Computed values

Calculations on SrIrGeSi2 (I4mm) with r2SCAN yield a permittivity at 633 nm (ε1) of -9.2 and a permittivity at 633 nm (ε2) of 15.

With r2SCAN, we obtain for Nb4NiP (P4/mcc) a permittivity at 633 nm (ε1) of 0.71 and a permittivity at 633 nm (ε2) of 33.

Calculations on NiAuS2 (P63/mmc) with r2SCAN yield a permittivity at 633 nm (ε1) of 7.8 and a permittivity at 633 nm (ε2) of 8.7.

With r2SCAN, we obtain for LaRh2In5 (Immm) a permittivity at 633 nm (ε1) of -3.4 and a permittivity at 633 nm (ε2) of 16.

With r2SCAN, we obtain for ScFePd6 (Fm-3m) a permittivity at 633 nm (ε1) of 5.1 and a permittivity at 633 nm (ε2) of 27.

Calculations on Y4GaAl12 (Im-3m) with r2SCAN yield a permittivity at 633 nm (ε1) of -16 and a permittivity at 633 nm (ε2) of 34.

With r2SCAN, we obtain for BaIn8 (I4/mmm) a permittivity at 633 nm (ε1) of -29 and a permittivity at 633 nm (ε2) of 28.

With r2SCAN, we obtain for Cu5Au2Zn5 (C2/m) a permittivity at 633 nm (ε1) of -14 and a permittivity at 633 nm (ε2) of 5.0.

With r2SCAN, we obtain for Ba2Cu3GaSn4 (P-4m2) a permittivity at 633 nm (ε1) of 0.86 and a permittivity at 633 nm (ε2) of 15.

Calculations on Ba4CaMg5 (P4/mmm) with r2SCAN yield a permittivity at 633 nm (ε1) of -2.6 and a permittivity at 633 nm (ε2) of 13.

With r²SCAN+rVV10, we obtain for Ba4RhAuZn2 (P-6m2) a permittivity at 633 nm (ε1) of -4.2 and a permittivity at 633 nm (ε2) of 10.

With r2SCAN, we obtain for YCoIrB2 (I-4m2) a permittivity at 633 nm (ε1) of 3.8 and a permittivity at 633 nm (ε2) of 13.

Calculations on ScRu (Imma) with r2SCAN yield a permittivity at 633 nm (ε1) of 2.4 and a permittivity at 633 nm (ε2) of 24.

Calculations on Hg2InSe (C2/m) with r²SCAN+rVV10 yield a permittivity at 633 nm (ε1) of 11 and a permittivity at 633 nm (ε2) of 18.

Calculations on Pt2AgIn2 (P4/mbm) with r2SCAN yield a permittivity at 633 nm (ε1) of -9.7 and a permittivity at 633 nm (ε2) of 20.

With r2SCAN, we obtain for Ti6C2N (P42/mnm) a permittivity at 633 nm (ε1) of 5.0 and a permittivity at 633 nm (ε2) of 15.